NbTiSr$_2$O$_6$ (space group P4/mmm) by DFT (PBEsol) => volume of the unit cell 124.3 Å³, number of atoms in the cell 10
Al$_4$SrBaS$_8$ (space group C222) by PET-MAD-S 1.6 (machine-learned potential) => volume of the unit cell 694.0 Å³, number of formula units Z 2
InCoZrMg (space group F-43m) by PET-OMat-S (machine-learned potential) => volume of the unit cell 276.7 Å³, number of formula units Z 4
Cs2KMoCl6 (space group Fm-3m) by DFT (PBEsol) => volume of the unit cell (Z = 4) 1228 Å³, volume per atom 30.69 Å³
ZnMgPF (space group P-6m2) by DFT (PBEsol) => volume of the unit cell 68.29 Å³, number of atoms in the cell 4
C9H14N2O2S2 (space group P-1) by r2SCAN+rVV10 => volume of the unit cell (58 atoms) 557.4 Å³
Ca2CrN3 (space group P-1) by DFT-LDA => volume of the unit cell (Z = 2) 155.9 Å³
Nb2MnFe (space group P4/mmm) by MACE-MPA-0 (machine-learned potential) => volume of the unit cell 57.66 Å³, number of atoms in the cell 4